Simulation summary

[r2SCAN] IGZO (R3m), -3% uniaxial strain along [11-20]: minimum optical phonon frequency ω_min at the Γ point (imaginary modes negative) = 86.94 cm^-1, average ε∞ = 4.067, orientationally averaged refractive index in the long-wavelength limit = 2.017 [measured: unstrained InGaZnO4 (phase not stated): electronic permittivity 3.6]